Crystal & Space group & System & Functional & Result \\
\hline
HgIn4As4S & R3m & - & PET-OMAD-S (machine-learned potential) & elastic modulus C$_{44}$ 20.50 GPa; VRH Poisson's ratio 0.310; v$_L$ (polycrystal) 3.784 km s⁻¹; speed of sound (shear waves, polycrystal) 1.984 km s⁻¹; Debye temperature derived from elastic moduli 218.2 K \\
YCrTaO$_6$ & P$\bar{3}$1c, no. 163 & - & r2SCAN + spin-orbit coupling & magnetic polarization J (spin only) 0.21 T \\
ordered Rb$_{0.5}$Na$_{0.5}$Br & R$\bar{3}$m, no. 166 & - & r2SCAN+rVV10 & m$_e$* (∥ ab) 0.37 mₑ; conduction-band effective mass along c 0.36 mₑ \\
HfCo$_4$Pd & F$\bar{4}$3m, no. 216 & - & r2SCAN meta-GGA & volume-normalised absorption cross-section of a small spherical particle in water over 400–700 nm 15 μm²/μm³; volume-normalised absorption cross-section of a small spherical particle in water over 700–1350 nm 3.4 μm²/μm³ \\
Be$_3$Si$_3$B$_2$As$_8$ & P$\bar{4}$, no. 81 & H at an interstitial site & the study of a defect (r2SCAN+rVV10, against HSE06's band edges) & mid-gap defect formation energy in the most favourable chemical-potential limit 1.74 eV \\
La2AlRhO6 & Fm-3m & - & r2SCAN shifted to the HSE06 gap & refractive index in the long-wavelength limit 2.20; clamped-ion dielectric permittivity ε(∞) 4.83; index of refraction at 589 nm 2.25; reciprocal dispersive power 32; threshold energy for direct absorption of 1 per micrometer 4.37 eV; computed optical absorption onset relative to E$_g$ 1.12 eV \\
ZrNi$_2$Zn & P6$_3$/mmc, no. 194 & - & r2SCAN meta-GGA & ε′(633 nm) -3.4; imaginary part of the dielectric function at 633 nm 17 \\
MgNiAl4O8 & R3m & - & r2SCAN+U & average Bader volume of Mg 4.8 Å3; average Bader volume of Ni 8.2 Å3; average Bader volume of Al 3.4 Å3; average Bader volume of O 13.1 Å3 \\
LaAgZnGe$_2$ & I$\bar{4}$m2, no. 119 & - & r2SCAN meta-GGA & formation energy per atom -0.50 eV per atom \\
Ta3NbMn4 & Pmmm & - & r2SCAN meta-GGA & elastic constant C$_{11}$ 493 GPa; elastic constant C$_{12}$ 127 GPa; elastic constant C$_{13}$ 127 GPa; elastic constant C$_{22}$ 404 GPa; elastic constant C$_{23}$ 215 GPa; elastic constant C$_{33}$ 403 GPa \\
Ga$_2$SiSe & I$\bar{4}$2d, no. 122 & substitutional Sn on the Ga site & r2SCAN with HSE06 band edges & unpaired electron count at charge +1 0.00; unpaired electron count at charge 0 1; unpaired electron count at charge -1 0.00 \\
NaSrCdF6 & P312 & - & r2SCAN meta-GGA & formation energy per atom -2.81 eV per atom \\
CaZn2Sb2 & P-3m1 & Ca vacancy & r2SCAN+rVV10 with HSE06 band edges & (0/-1) acceptor level above the valence band 0.01 eV; (0/-1) acceptor level below the conduction band 0.49 eV; (-1/-2) double acceptor level above the valence band 0.04 eV; (-1/-2) double acceptor level below the conduction band 0.47 eV \\
LiMg$_6$B$_2$ & P3m1, no. 156 & spin-orbit: if heavy & r2SCAN with the coupling to phonons & r2SCAN electronic specific heat coefficient γ, including any spin-orbit correction 8.67 mJ/(mol K²) \\
Ca$_6$Mg$_2$C & Fm$\bar{3}$m, no. 225 & - & SOGGA & min. optical phonon freq. at Γ (imag. as negative) 47.33 cm-1 \\
Na3LiNp2S6 & C2/m & - & r2SCAN meta-GGA & formation energy per atom -1.74 eV per atom \\
PbReF$_6$ & R$\bar{3}$, no. 148 & - & DFT (PBEsol) & average volume per atom 18.2 Å³/atom \\
V$_2$N (divanadium nitride) & Pbcn, no. 60 & - & r2SCAN meta-GGA & elastic constant C$_{44}$ 154 GPa; elastic constant C$_{55}$ 166 GPa; elastic constant C$_{66}$ 161 GPa \\
Y$_3$Rh$_4$In$_7$ & P$\bar{1}$, no. 2 & neutral vacancy on the Rh sublattice (9-fold site), simulation box of 28 atoms & HSE06 hybrid DFT & near-Fermi-level density of states (DOS, window half-width ≈ 0.4 eV) 0.418 states/eV per atom \\
PdS$_2$ (001)/BaSnO$_3$ (110) & - & - & r2SCAN+rVV10 with HSE06 band edges & valence band offset of the film with respect to the substrate 2.51 eV; conduction band offset of the film with respect to the substrate 0.83 eV \\
Y$_6$Ge$_2$SbS$_3$ & C2/m, no. 12 & - & r2SCAN meta-GGA & Sb 5s-band center vs. E$_F$ (occupied states) -9.74 eV; occupation n_5p per Sb atom 3.8; Sb 5p-band center vs. E$_F$ (occupied states) -2.69 eV; occupation n_3p per S atom 4.7; S 3p-band center vs. E$_F$ (occupied states) -4.82 eV \\
Rb$_3$Sr$_2$NpO$_6$ & C2/m, no. 12 & - & r2SCAN shifted to the HSE06 gap & refractive index in the long-wavelength limit 1.79; clamped-ion dielectric permittivity ε(∞) 3.22; index of refraction at 589 nm 1.82; long-wavelength birefringence 0.042; Δn(589 nm) 0.047; reciprocal dispersive power 36 \\
Sc$_4$AuC$_2$ & Cmcm, no. 63 & - & r2SCAN meta-GGA & occupation n_3d per Sc atom 1.7; occupation n_5d per Au atom 9.6; Au 5d-band center vs. E$_F$ (occupied states) -5.23 eV; occupation n_2p per C atom 3.5; C 2p-band center vs. E$_F$ (occupied states) -1.94 eV \\
AgCuAl$_2$O$_4$ & P$\bar{6}$m2, no. 187 & neutral vacancy on the Cu sublattice, Cu-rich limit & r2SCAN meta-GGA & unrelaxed formation energy E$_f$ 1.33 eV \\